Within r²SCAN, B2 YRh (space group Pm-3m) is found to have a unit cell volume (2 atoms) of 39.87 Å³.
rhombohedral Mg<sub>4</sub>HfZrTi<sub>2</sub>O<sub>12</sub> (space group R3, No. 146) was studied in N12, where its volume of the conventional unit cell (hexagonal axes) equals 631.4 Å³ and its number of formula units Z equals 3.
tetragonal InGa<sub>2</sub>PAs<sub>2</sub> (space group I-4m2, No. 119) was studied in HSE06, where its unit cell volume (Z = 2) equals 285.3 Å³.
Within PBEsol, C2Si3 (space group C2/m) is found to have a conventional cell volume of 241.0 Å³ and a number of atoms in the cell of 20.
Within PET-MAD-S 1.6 (machine-learned potential), rhombohedral MgAl (space group R-3m, No. 166) is found to have a conventional cell volume (hexagonal axes, Z = 3) of 112.8 Å³.
monoclinic Sc<sub>3</sub>Bi<sub>2</sub>Se (space group C2/m, No. 12) was studied in BEEF-vdW, where its cell volume equals 306.5 Å³, its number of atoms in the cell equals 12 and its volume per atom equals 25.55 Å³.
Within PBEsol, orthorhombic Ba<sub>2</sub>AlAu (space group Amm2, No. 38) is found to have a cell volume V (8 atoms) of 269.8 Å³.
trigonal Ga<sub>6</sub>NP<sub>4</sub>As (space group P3m1, No. 156) was studied in LC-ωPBE, where its cell volume (Z = 1) equals 220.2 Å³.
BiSnO2Cl (space group I4mm) was studied in HSE06+D3, where its conventional cell volume (10 atoms) equals 178.3 Å³.
monoclinic Cs<sub>2</sub>PbSbH (space group P2<sub>1</sub>/m, No. 11) was studied in PET-MAD-S 1.6 (machine-learned potential), where its conventional cell volume (Z = 2) equals 400.5 Å³ and its volume per atom equals 40.05 Å³.
Within r²SCAN, tetragonal K<sub>3</sub>Mg<sub>2</sub>F<sub>7</sub> (space group I4/mmm, No. 139) is found to have a unit cell volume of 332.2 Å³, a number of atoms in the cell of 24 and a volume per atom of 13.84 Å³.
Within PET-MAD-S 1.6 (machine-learned potential), YPt2Al (space group P63/mmc) is found to have a unit cell volume of 150.4 Å³ and a number of atoms in the cell of 8.